Simulation summary

Au2InSn (#6), Pm order with 0% unlike pairs by GGA-PBEsol (remark: doubtful) → configurational energy (R3m ordering taken as zero) 10.60 meV atom⁻¹